DFT results

According to PET-OMAD-S (machine-learned potential), L12 YAl3 (Pm-3m) (remark: without LO-TO splitting) has a highest-frequency Γ mode without LO–TO splitting of 288 1/cm.
According to r²SCAN, Ga7Pt3 (Im-3m) (remark: without LO-TO splitting) has a highest-frequency Γ mode without LO–TO splitting of 238 1/cm.
At the SevenNet-0 (machine-learned potential) level, Lu2NbBiO8 (C2) (remark: without LO-TO splitting) shows a highest-frequency Γ mode without LO–TO splitting of 736 1/cm.
At the PET-MAD-S 1.6 (machine-learned potential) level, ZnAsSe (P-3m1) (remark: without LO-TO splitting) shows a highest-frequency Γ mode without LO–TO splitting of 267 1/cm.
According to MACE-MPA-0 (machine-learned potential), Fe3PdPt (I4mm) (remark: without LO-TO splitting) has a highest-frequency Γ mode without LO–TO splitting of 234 1/cm.
At the PBEsol level, Sc2Se3 (R-3c) (remark: without LO-TO splitting) shows a highest-frequency Γ mode without LO–TO splitting of 294 1/cm.
According to PBEsol, Al4As7B3 (Imm2) (remark: without LO-TO splitting) has a highest-frequency Γ mode without LO–TO splitting of 601 1/cm.
At the r²SCAN level, H2KNa (R3m) (remark: without LO-TO splitting) shows a highest-frequency Γ mode without LO–TO splitting of 909 1/cm.